Calculated properties

Within r²SCAN, Sc3Zr4Al [Immm] is found to have a mean Bader basin volume V_Bader of Sc of 14.7 Å³, a mean Bader basin volume V_Bader of Zr of 27.3 Å³ and a mean Bader basin volume V_Bader of Al of 29.6 Å³. Within HSE, K4Ti4OBr12 [C2/m] is found to have a maximum absolute site-projected moment within Ti spheres of 0.94 μ_B. Conduction electrons in Ba3CrN3 [#176] was studied in r²SCAN + spin-orbit coupling (remark: The undoped crystal's own electrons and holes change the coefficient by 10 μV/K or more up to 10²⁰ per cm³ at 300 K, up to 10²¹ at 600 K and up to 10²¹ at 900 K, and the second set's often at heavier doping and lower temperature too. Those values hang on the overlap, and on giving electrons and holes the same relaxation time. r2SCAN can close a real gap. HSE06 gives these bands no gap), where its 600 K Seebeck coefficient when doped to 1e+18 carriers per cubic centimeter equals -21 μV K⁻¹, its 600 K Seebeck coefficient when doped to 1e+19 carriers per cubic centimeter equals -21 μV K⁻¹, its 600 K Seebeck coefficient when doped to 1e+20 carriers per cubic centimeter equals -21 μV K⁻¹ and its 600 K Seebeck coefficient when doped to 1e+21 carriers per cubic centimeter equals -6 μV K⁻¹. KNaBi2Ti4O12 [Amm2] was studied in r²SCAN, where its ρ_calc equals 5.69 g/cc, its decomposition energy (negative if stable) equals 1 meV per atom and its cohesive energy per atom equals 5.62 eV per atom. B3Ca4O10Pr [#8] was studied in GGA-PBEsol, where its clamped-ion dielectric permittivity ε(∞) equals 3.29. CeEr2Rb3S6 [#12] was studied in r²SCAN+rVV10, where its electron density-of-states effective mass equals 1.3 m_e, its NC (300 K) equals 3.6e+19 cm⁻³, its spacing of the two lowest conduction bands in the spin channel of the CBM equals 0.01 eV, its valence-band density-of-states effective mass equals 23 m_e, its Nv at 300 K equals 2.7e+21 cm⁻³ and its separation of the two highest valence bands in the VBM spin channel equals 1.97 eV. Within r²SCAN+rVV10, NiPtSi [#129] is found to have a mean density of states in a window of roughly ±0.2 eV centred on EF of 0.104 states/eV per atom. Bi3F6N [#57] was studied in r²SCAN, where its static dielectric constant κ equals 26.1. Cr5Si3 [I4/mcm] was studied in optB86b-vdW, where its cell length a equals 9.037 angstrom and its cell length c equals 4.557 angstrom. Experimentally, it has a = 9.17, c = 4.636 Å (tetragonal, X-ray diffraction). AlS5Sr2Ti [#36] was studied in HSE, where its maximum absolute site-projected moment within Ti spheres equals 0.80 μ_B. Within r²SCAN, rock-salt CeS is found to have a wavelength of the reflectance dip of 670 nm and a R at the reflectance dip of 42 %. Rb2CaMnCl6 [Fm-3m] was studied in r²SCAN+U+rVV10, where its E above hull equals 10 meV per atom and its ρ_calc equals 2.87 g/cc.